Calculated properties

1. orthorhombic yttrium nickelate perovskite: r²SCAN+DMFT at 600 K, paramagnetic maximum instantaneous local moment along a single axis (DMFT) 1.36 μB, largest dynamically screened local magnetic moment along a single axis in the paramagnetic phase (DMFT) 0.61 μB, DMFT gap in the paramagnetic phase 0.0 eV
2. SrRhO$_3$ (space group Pnma): r²SCAN+DMFT at 600 K, paramagnetic maximum instantaneous local moment along a single axis (DMFT) 1.38 μB, largest dynamically screened local magnetic moment along a single axis in the paramagnetic phase (DMFT) 0.48 μB, DMFT gap in the paramagnetic phase 0.0 eV